Computed values

With LDA, we obtain for CdSe3TeZn3 (#160) a unit cell volume (hexagonal axes) of 588.8 Å³, a number of formula units Z of 3 and a volume per atom of 24.53 Å³. Calculations on AlIn2N3 (#119) with PET-MAD-S 1.6 (machine-learned potential) yield a volume of the conventional unit cell of 163.9 Å³, a number of formula units Z of 2 and a volume per atom of 13.66 Å³. Calculations on Fe2MnPd (#71) with r²SCAN yield a unit-cell volume of 108.2 Å³ and a number of formula units Z of 2. With LAK, we obtain for ulexite (NaCaB5O6(OH)6·5H2O) a cell volume (80 atoms) of 671.2 Å³ and a volume per atom of 8.390 Å³.